DFT results

r2SCAN+rVV10 gives PtCoSe4 in #12 a Co-3d N(EF) per eV per Co atom of 0.35, a Pt-5d N(EF) per eV per Pt atom of 0.094 and a Se-4p N(EF) per eV per Se atom of 0.23.
DFT-r2SCAN predicts that PtSrP2 in #63 has a Sr-4d N(EF) per eV per Sr atom of 0.20, a Pt-5d N(EF) per eV per Pt atom of 0.053 and a P-3p N(EF) per eV per P atom of 0.15.
DFT-r2SCAN gives Ca2LaY in P4mm a Ca-3d N(EF) per eV per Ca atom of 0.34, a La-5d N(EF) per eV per La atom of 0.87, a La-4f N(EF) per eV per La atom of 0.057 and an Y-4d N(EF) per eV per Y atom of 0.49.
DFT-r2SCAN gives HfZrNiP in P21/m a Hf-5d N(EF) per eV per Hf atom of 0.57, a Zr-4d N(EF) per eV per Zr atom of 0.66, a Ni-3d N(EF) per eV per Ni atom of 0.33 and a P-3p N(EF) per eV per P atom of 0.066.